Computed values

| Crystal | Space group | Theory | Result |
|---|---|---|---|
| Yb2SnGe2 | P4/mbm | r²SCAN | phonon-limited resistivity at 300 K along the best direction 38.24 μΩ cm |
| Na2TaN2 | P-3m1 | GGA-PBEsol | phonon-limited resistivity at 300 K along the best direction 15.57 μΩ cm; ratio of the highest to the lowest resistivity by direction 16.50; phonon-limited resistivity at 77 K by Ziman's formula 2.99 μΩ cm; rise of the phonon-limited resistivity with temperature at 300 K 0.43 % per K; Drude lifetime of the electrons at 300 K 23.8 fs; plasma energy in PBEsol 3.01 eV |
| Zr6MoSb2 | P-62m | GGA-PBEsol | phonon-limited resistivity at 300 K along the best direction 55.38 μΩ cm; ratio of the highest to the lowest resistivity by direction 2.89; phonon-limited resistivity at 77 K by Ziman's formula 16.56 μΩ cm; rise of the phonon-limited resistivity with temperature at 300 K 0.356 % per K; Drude lifetime of the electrons at 300 K 8.1 fs; plasma energy in PBEsol 2.48 eV |
| K4Cl | P-3m1 | GGA-PBEsol | phonon-limited resistivity at 300 K along the best direction 7.99 μΩ cm; ratio of the highest to the lowest resistivity by direction 28.52; resistivity at 300 K of a square wire 8 nm wide 25.6 μΩ cm |
| KC3 | P-3m1 | GGA-PBEsol | phonon-limited resistivity at 300 K along the best direction 7.32 μΩ cm; ratio of the highest to the lowest resistivity by direction 37.77; resistivity at 300 K of a square wire 8 nm wide 16.6 μΩ cm |
| SrIrAs | P213 | GGA-PBEsol | phonon-limited resistivity at 300 K along the best direction 45.43 μΩ cm; ratio of the highest to the lowest resistivity by direction 1.00; phonon-limited resistivity at 77 K by Ziman's formula 8.60 μΩ cm; rise of the phonon-limited resistivity with temperature at 300 K 0.353 % per K; Drude lifetime of the electrons at 300 K 17.3 fs; plasma energy in PBEsol 2.50 eV |
| γ-TiCu | - | GGA-PBEsol | phonon-limited resistivity at 300 K along the best direction 15.03 μΩ cm; ratio of the highest to the lowest resistivity by direction 1.31; phonon-limited resistivity at 77 K by Ziman's formula 2.05 μΩ cm; rise of the phonon-limited resistivity with temperature at 300 K 0.38 % per K; Drude lifetime of the electrons at 300 K 15.2 fs; plasma energy in PBEsol 4.44 eV |
| B2 NiAl | Pm-3m | GGA-PBEsol | phonon-limited resistivity at 300 K along the best direction 5.55 μΩ cm; ratio of the highest to the lowest resistivity by direction 1.00; phonon-limited resistivity at 77 K by Ziman's formula 0.79 μΩ cm; rise of the phonon-limited resistivity with temperature at 300 K 0.371 % per K; Drude lifetime of the electrons at 300 K 16.9 fs; plasma energy in PBEsol 7.23 eV |
| ThCoIn5 | P4/mmm | GGA-PBEsol | phonon-limited resistivity at 300 K along the best direction 14.37 μΩ cm; ratio of the highest to the lowest resistivity by direction 2.11; phonon-limited resistivity at 77 K by Ziman's formula 3.37 μΩ cm; rise of the phonon-limited resistivity with temperature at 300 K 0.35 % per K; Drude lifetime of the electrons at 300 K 13.6 fs; plasma energy in PBEsol 4.55 eV |
| V2CP MAX phase | - | GGA-PBEsol | phonon-limited resistivity at 300 K along the best direction 15.56 μΩ cm; ratio of the highest to the lowest resistivity by direction 1.36; phonon-limited resistivity at 77 K by Ziman's formula 1.04 μΩ cm; rise of the phonon-limited resistivity with temperature at 300 K 0.46 % per K; Drude lifetime of the electrons at 300 K 14.7 fs; plasma energy in PBEsol 4.20 eV |
| Co2AlSi3 | P-4m2 | GGA-PBEsol | phonon-limited resistivity at 300 K along the best direction 16.20 μΩ cm; ratio of the highest to the lowest resistivity by direction 1.48; resistivity at 300 K of a square wire 8 nm wide 26.0 μΩ cm |
| Ni2SbTe | P-6m2 | GGA-PBEsol | phonon-limited resistivity at 300 K along the best direction 12.95 μΩ cm; ratio of the highest to the lowest resistivity by direction 1.21; phonon-limited resistivity at 77 K by Ziman's formula 2.37 μΩ cm; rise of the phonon-limited resistivity with temperature at 300 K 0.35 % per K; Drude lifetime of the electrons at 300 K 11.5 fs; plasma energy in PBEsol 5.56 eV |
| antiperovskite Sc3InB | Pm-3m | GGA-PBEsol | phonon-limited resistivity at 300 K along the best direction 99.85 μΩ cm; ratio of the highest to the lowest resistivity by direction 1.00; phonon-limited resistivity at 77 K by Ziman's formula 13.48 μΩ cm; rise of the phonon-limited resistivity with temperature at 300 K 0.40 % per K; Drude lifetime of the electrons at 300 K 7.2 fs; plasma energy in PBEsol 2.61 eV |
| fct CoPt | - | GGA-PBEsol | phonon-limited resistivity at 300 K along the best direction 3.62 μΩ cm; mean spin polarisation of a current that phonons alone scatter 69 %; size of the mean spin polarisation of a current that phonons alone scatter 69 %; largest spin polarisation along any direction of a current that phonons alone scatter 72 % |
| AuCu3-type YIn3 | Pm-3m | GGA-PBEsol | phonon-limited resistivity at 300 K along the best direction 12.78 μΩ cm; ratio of the highest to the lowest resistivity by direction 1.00; resistivity at 300 K of a square wire 8 nm wide 27.9 μΩ cm |
| YRu2Si2 | I4/mmm | GGA-PBEsol | phonon-limited resistivity at 300 K along the best direction 10.78 μΩ cm; ratio of the highest to the lowest resistivity by direction 1.76; phonon-limited resistivity at 77 K by Ziman's formula 2.07 μΩ cm; rise of the phonon-limited resistivity with temperature at 300 K 0.38 % per K; Drude lifetime of the electrons at 300 K 14.5 fs; plasma energy in PBEsol 4.72 eV |